Calculated properties

Formula; Space group; Theory; Remark; Total magnetic moment [μB/formula unit]
Co7In; No. 225; LDA (VWN); another spin order may be lower; 10.41
NdAgSeTe; No. 166; r2SCAN0; another spin order may be lower; 3.0
Co2GeSi; No. 123; DFT-LDA; another spin order may be lower; 0.70
Y2Se2S; No. 71; r2SCAN+rVV10; -; 0.00
RuCo3; No. 65; DFT (PBE); another spin order may be lower; 4.74
Mg2PtGa; F-43m; r2SCAN meta-GGA; -; 0.00
MnTe2; P-3m1; r2SCAN+rVV10; -; 3.16
KNaCu6S4; No. 8; r2SCAN+rVV10; -; 0.00
U2O2Cl4F; No. 65; r2SCAN+U; -; 0.00
C11H17CoNO7S2; No. 15; r2SCAN+rVV10; -; 3.00
K4BeP2; R-3m; r2SCAN+rVV10; -; 0.00
ScCoZn11; C2/m; r2SCAN meta-GGA; -; 0.00
Zr5Ge3; No. 193; BEEF-vdW; -; 0.00
Cu2ZnI4; No. 82; r2SCAN meta-GGA; -; 0.00
LaIr2B2; Fddd; DFT (PBE); -; 0.00
CsLiO; No. 139; r2SCAN meta-GGA; -; 0.00
Fe2P-type CoNiP; -; r2SCAN meta-GGA; -; 0.00
rutile palladium dioxide; -; r2SCAN meta-GGA; -; 0.17
NaCrO2; I41/amd; r2SCAN+U+rVV10; -; 0.00
Ti8N5; No. 166; r2SCAN meta-GGA; -; 0.00
Fe4BiAs; Imma; DFT (PBEsol); another spin order may be lower; 9.44
ThFeCo4; No. 187; r2SCAN meta-GGA; -; 8.30
Fe3Ni2; No. 164; mBEEF; another spin order may be lower; 10.39
Zr2VCr2N5; R3m; DFT (PBEsol); another spin order may be lower; 4.31